Simulation summary

Ga1 Na1 S2 (I4/mcm, no. 140) by DFT-r2SCAN => volume of the unit cell (Z = 4) 349.9 Å³
Hf1 Se4 Zr1 (C2/m, no. 12) by PET-OMat-S+D3(BJ) (machine-learned potential) => unit cell volume 292.0 Å³, number of formula units Z 2
Ag1 Zr1 (R-3m, no. 166) by PET-OMat-S (machine-learned potential) => conventional cell volume (hexagonal axes, Z = 3) 121.3 Å³
B2 Pb1 V5 (I4/mcm, no. 140) by PET-OMAD-S (machine-learned potential) => volume of the conventional unit cell (32 atoms) 406.3 Å³
Na2RuRhGa4 (P4/mmm) by DFT-PBEsol => volume of the unit cell (Z = 1) 137.7 Å³, volume per atom 17.21 Å³
Sn1 Ti2 V1 (P4/mmm, no. 123) by DFT-PBEsol => unit cell volume 65.87 Å³, number of formula units Z 1
KPbF2Br (Cmcm) by DFT-HSE06 => cell volume (20 atoms) 467.8 Å³
In6 Nb1 Sc4 Ti1 (I4/mmm, no. 139) by DFT-PBEsol => unit cell volume (Z = 2) 489.7 Å³, volume per atom 20.40 Å³
rock salt lanthanum phosphide by PET-OMAD-S (machine-learned potential) => volume of the conventional unit cell (8 atoms) 215.4 Å³, volume per atom 26.93 Å³
K2WO4 (C2/m) by DFT-r2SCAN => unit cell volume (28 atoms) 511.3 Å³, volume per atom 18.26 Å³
Ag4 Al4 Sn1 Te16 Zn7 (P-4, no. 81) by HSEsol => conventional cell volume 951.4 Å³, number of atoms in the cell 32
C10H6Cl2N2O4 (P-1) by rVV10 => volume of the conventional unit cell 276.7 Å³, number of atoms in the cell 24